Simulation summary

| Formula | Space group | Method | Result |
|---|---|---|---|
| Ba3PtAl10O20 | C2/m, monoclinic | r2SCAN meta-GGA | C46 2.0 GPa |
| Mn3Ni9Ga4 | P4/mmm, tetragonal | r2SCAN meta-GGA | C11 263 GPa; C12 92.5 GPa; C13 165 GPa; C33 203 GPa; C44 124 GPa; C66 85.4 GPa |
| SbO(PO4) | P212121, orthorhombic | r2SCAN meta-GGA | C44 77.7 GPa; C55 88.5 GPa; C66 88.6 GPa |
| Pr3Si2O7Cl3 | P21, monoclinic | r2SCAN meta-GGA | C11 152 GPa; C12 62.8 GPa; C13 63.3 GPa; C22 148 GPa; C23 55.6 GPa; C33 158 GPa |